Calculated properties

r2SCAN run on Al₃CuRu₂ (space group #156) finished: conventional cell volume (6 atoms) = 83.63 Å³
HSE06 run on Al₂C₃Ta (space group #164) finished: conventional cell volume (Z = 1) = 61.33 Å³
r2SCAN run on Co₃Fe₁₃ (space group #123) finished: conventional cell volume (16 atoms) = 183.7 Å³, volume per atom = 11.48 Å³
PBEsol+SOC run on PoSn (space group #216) finished: conventional cell volume = 376.9 Å³, number of atoms in the cell = 8